PW91 gives O3-NaScO2 a hole mass (harmonic mean over directions) of 0.999 m_e.
DFT (r2SCAN) predicts that ZrSiC2 in P3m1 (+1.2% uniaxial strain along [11-20]) (remark: doubtful) has a hole mass (harmonic mean over directions) of 0.334 m_e.
DFT-PBE gives KGaF4 in I4/mcm (remark: doubtful) a hole mass (harmonic mean over directions) of 6.346 m_e.
SCAN predicts that Li2BaTa2O7 in I4/mmm (+0.75% uniaxial strain along [110]) has a hole mass (harmonic mean over directions) of 1.456 m_e.
revPBE predicts that Na2SiO3 in Cmc21 (+2.4% biaxial strain in the (010) plane, other dimensions held) (remark: doubtful) has a hole mass (harmonic mean over directions) of 3.424 m_e.
DFT (LDA) predicts that BeZnS2 in P3m1 has a hole mass (harmonic mean over directions) of 0.536 m_e.
DFT (r2SCAN) gives Ca4S3O in Pm-3m a hole mass (harmonic mean over directions) of 0.792 m_e.
rev-vdW-DF2 gives Ge2Bi3SbTe8 in Pm a hole mass (harmonic mean over directions) of 0.084 m_e.
DFT-PBEsol predicts that HfGe2SiO8 in Pmmm (on the lattice of HfSn2SiO8) has a hole mass (harmonic mean over directions) of 1.913 m_e.
DFT-PBE predicts that ZnGeN2 in R-3m (+1.2% biaxial strain in the (0001) plane) has a hole mass (harmonic mean over directions) of 0.643 m_e, an energy relative to the unstrained cell of 4.145 meV/atom and a mean in-plane stress, positive in tension of 5.261 GPa.
DFT-PBE gives β-SiC ((001)-plane biaxial strain: +1%, cell clamped out of plane) a hole mass (harmonic mean over directions) of 0.482 m_e, an energy relative to the unstrained cell of 3.094 meV/atom and a mean in-plane stress, positive in tension of 4.908 GPa. As measured, unstrained SiC (3C, F-43m) has a hole mass of 0.45 m_e.
DFT (r2SCAN) gives orthorhombic SiS2 (2 GPa) a hole mass (harmonic mean over directions) of 1.163 m_e.